{"compound": "AsSe", "space_group": "P-3m1, no. 164", "method": "r2SCAN+rVV10", "remark": "has imaginary modes; may be too low, without LO-TO splitting", "highest phonon frequency [cm-1]": 284}
{"compound": "Na2ReO3", "space_group": "P63/mcm, no. 193", "method": "r2SCAN", "highest phonon frequency [cm-1]": 862, "mean phonon frequency [cm-1]": 315, "Debye temperature of the mean phonon frequency [K]": 605, "widest phonon gap [cm-1]": 331, "zero point energy [meV/atom]": 58.7, "isochoric specific heat at 298 K [J/(g K)]": 0.431}
{"compound": "Ca2CdAs2", "space_group": "Cmc21, no. 36", "method": "r2SCAN+rVV10", "highest phonon frequency [cm-1]": 254, "highest longitudinal phonon frequency at gamma [cm-1]": 254, "mean phonon frequency [cm-1]": 145, "Debye temperature of the mean phonon frequency [K]": 278, "widest phonon gap [cm-1]": 0, "zero point energy [meV/atom]": 26.9}
{"compound": "Heusler LuPd2In", "method": "r2SCAN", "highest phonon frequency [cm-1]": 151, "mean phonon frequency [cm-1]": 101, "Debye temperature of the mean phonon frequency [K]": 194, "widest phonon gap [cm-1]": 0, "zero point energy [meV/atom]": 18.8, "isochoric specific heat at 298 K [J/(g K)]": 0.194}